Ac2MgSnO6 in P21/c, monoclinic was studied in DFT (r2SCAN), where its volume equals 14 Å³/atom.

Within DFT (r2SCAN), ThCr2Si2-type LaCo2P2 in I4/mmm, tetragonal is found to have a shear modulus of 63.7 GPa, a Young's modulus of 163 GPa, a Poisson ratio of 0.28, a density of 6.64 g/cm³, a hydrostatic bulk modulus of 121 GPa and a universal anisotropy index of 1.3.

SrMnSn in P4/nmm, tetragonal was studied in DFT (r2SCAN), where its mean phonon frequency equals 119 cm-1, its Debye temperature of the mean phonon frequency equals 228 K, its widest phonon gap equals 11 cm-1, its zero point energy equals 22.1 meV/atom and its isochoric specific heat at 298 K equals 0.278 J/(g K).

antiperovskite Sr3PbO in Pm-3m, cubic was studied in r²SCAN + spin-orbit coupling (remark: The undoped crystal's own electrons and holes change the coefficient by 10 μV/K or more up to 10¹⁹ per cm³ at 300 K, up to 10¹⁹ at 600 K and up to 10²⁰ at 900 K, and the second set's often at heavier doping and lower temperature too. Those values hang on the gap, and on giving electrons and holes the same relaxation time. r2SCAN usually makes a gap too narrow. HSE06 gives these bands a gap of 0.02 eV), where its undoped carriers of each sign (300 K) equals 1.9e+18 per cm³, its undoped carriers of each sign (600 K) equals 1.1e+19 per cm³ and its undoped carriers of each sign (900 K) equals 2.7e+19 per cm³.

ScMgInGa in Pmmm, orthorhombic was studied in DFT (r2SCAN), where its colour CIELAB (L*) equals 84, its colour CIELAB (a*) equals -2, its colour CIELAB (b*) equals 3 and its colour CIELAB (C*) equals 4.

Within DFT (r2SCAN), SrRhAgGe in P4/nmm, tetragonal is found to have a field gradient Vzz (Sr) of -5.30 ×10²¹ V/m², a field gradient's asymmetry (Sr) of 0.00, a quadrupole coupling size (Sr) of 39.1 MHz, a highest NQR line (Sr) of 6.51 MHz, a field gradient Vzz (Rh) of 3.72 ×10²¹ V/m² and a field gradient's asymmetry (Rh) of 0.00.

A disordered solid solution of SbBiSe3 in Pnma, orthorhombic was studied in r²SCAN+rVV10, where its mixing energy equals 0.9 meV/atom, its interaction parameter equals 0.009 eV per shared site, its density equals 6.69 g/cm³ and its volume above Vegard's law equals 0.3 %.

Within r²SCAN+U, Na2CeScCl8 in P2/m, monoclinic is found to have an energy above hull of 45 meV/atom and a density of 2.60 g/cm³.

Within DFT (r2SCAN), Pb2CdSn2S5 in R-3m, rhombohedral (+1% biaxial strain in the (0001) plane) is found to have an energy relative to the unstrained cell of 1.295 meV/atom and a mean in-plane stress, positive in tension of 0.899 GPa.

Within r²SCAN+rVV10, NaLi2VSe4 in I-42m, tetragonal is found to have an energy above hull of 62 meV/atom, a cohesive energy of 3.56 eV/atom and a density of 3.40 g/cm³.

Within DFT (r2SCAN), barium fluorozirconate (BaZrF6) in R-3, rhombohedral is found to have an electron density of states mass of 9.6 m_e, an effective density of conduction states at 300 K of 7.5e+20 per cm³, a distance to the next conduction band of 0.00 eV, a hole mass of 11 m_e, a hole density of states mass of 20 m_e and an effective density of valence states at 300 K of 2.3e+21 per cm³.

Within DFT (r2SCAN), CaNi6Cu6 in Immm is found to have a unscreened plasma energy of free electrons of 3.99 eV, a least unscreened plasma energy over polarisations of 3.35 eV, a lowest plasmon of 8.87 eV, a plasmonic quality −ε1/ε2 at 633 nm of 0.36, a sunlight absorbed by an opaque piece of 36 % and a daylight through a 10 nm film of 26 %.

Y8Ga3Te4Se in R-3m, rhombohedral was studied in r²SCAN+rVV10, where its states at Fermi level with spin-orbit coupling equals 0.43 per eV per atom.

Within r²SCAN and r²SCAN+rVV10, BaPdTe in I41md, tetragonal is found to have a highest polar longitudinal frequency of 162 cm-1.

Within DFT (PBEsol), Cd5Hg2STe6 in Cm, monoclinic (-1.2% biaxial strain in the (001) plane) is found to have a volume of 32 Å³/atom.

Within DFT (r2SCAN), V2FeNi in P4/mmm, tetragonal is found to have a site moments (V) of 1.45 μB, a site moments (Fe) of -2.34 μB and a site moments (Ni) of 0.52 μB.

Within r²SCAN+rVV10, C8H12Ag2N4O6S in C2/c, monoclinic is found to have an electrons per atom (filled shells, Ag 4d) of 9.8, a band centre from the valence band top (filled shells, Ag 4d) of -2.29 eV, an electrons per atom (filled shells, C 2p) of 2.4, a band centre from the valence band top (filled shells, C 2p) of -5.91 eV, an electrons per atom (filled shells, O 2p) of 5.0 and a band centre from the valence band top (filled shells, O 2p) of -3.61 eV.

A zirconium-on-titanium substitution (Zr_{Ti}) in Ti2Pd5 in P-1, triclinic (1 in 8) was studied in DFT (r2SCAN), where its lattice constant a equals 4.716 Å, its lattice constant b equals 6.741 Å, its lattice constant c equals 7.237 Å, its mean distance from the doped site to its 12 nearest neighbours equals 2.839 Å and its change in volume per atom equals 1.407 %.

Within hybrid DFT (HSE06), AlMo4Se8 in F-43m, cubic is found to have a sizes of the largest moments within atomic spheres (Mo) of 0.23 μB.

Within DFT (r2SCAN), PdPtGa4 in P4/mmm, tetragonal is found to have a volume of 17 Å³/atom.

AgMnBrCl6 in C2, monoclinic was studied in r²SCAN+U+rVV10, where its field gradient Vzz (Br) equals 127 ×10²¹ V/m², its field gradient's asymmetry (Br) equals 0.03, its quadrupole coupling size (Br) equals 947 MHz and its highest NQR line (Br) equals 474 MHz.

Within r²SCAN+rVV10, C16H16N2S2 in P-1, triclinic is found to have an electron effective mass of 9.10 m_e.

Within r²SCAN+rVV10, CdClF in R-3m, rhombohedral is found to have a nearest neighbours (Cd–F) of 2.30 Å and a nearest neighbours (Cd–Cl) of 2.61 Å.

BaIn3Ga in Cmcm, orthorhombic was studied in DFT (r2SCAN), where its states at the Fermi level per eV per atom of its element (Ba 5d) equals 0.15, its states at the Fermi level per eV per atom of its element (In 5s) equals 0.039, its states at the Fermi level per eV per atom of its element (In 5p) equals 0.14, its states at the Fermi level per eV per atom of its element (Ga 4s) equals 0.011 and its states at the Fermi level per eV per atom of its element (Ga 4p) equals 0.17.

GaAl3BN5 in R3m was studied in HSEsol, where its theoretical band gap equals 3.7 eV.

Within r²SCAN+rVV10, PtAu2Bi6 in P-31m, trigonal is found to have a states at Fermi level with spin-orbit coupling of 0.41 per eV per atom.

Within DFT (r2SCAN), ZnAu2F8 in P21/c, monoclinic is found to have a bulk over shear modulus of 1.63, a longitudinal sound speed of 2.66 km/s, a transverse sound speed of 1.54 km/s, a mean sound speed of 1.71 km/s, a Debye temperature of 212 K and a minimum lattice thermal conductivity of 0.55 W/(m K).

In5GaAs3PSb2 in P1, triclinic was studied in DFT (PBEsol), where its volume equals 29 Å³/atom.

Within mBEEF, YMo2Al4 in I4/mmm, tetragonal is found to have a density of states within about 0.2 eV of the Fermi level of 0.446 states/eV per atom.

Within DFT (r2SCAN), ScNiPdIn in F-43m is found to have a bulk modulus of 132 GPa.

AgSb2Te3 in Immm, orthorhombic was studied in r²SCAN+rVV10, where its elastic constant (C11) equals 77.9 GPa, its elastic constant (C12) equals 32.7 GPa, its elastic constant (C13) equals 61.1 GPa, its elastic constant (C22) equals 110 GPa, its elastic constant (C23) equals 19.1 GPa and its elastic constant (C33) equals 83.8 GPa.

BaPt2S3 in P41212, tetragonal was studied in r²SCAN + spin-orbit coupling (remark: The undoped crystal's own electrons and holes change the coefficient by 10 μV/K or more up to 10¹⁸ per cm³ at 900 K, and the second set's often at heavier doping and lower temperature too. Those values hang on the gap, and on giving electrons and holes the same relaxation time. r2SCAN usually makes a gap too narrow), where its undoped Seebeck coefficient (600 K) equals -259 μV/K and its undoped Seebeck coefficient (900 K) equals -222 μV/K.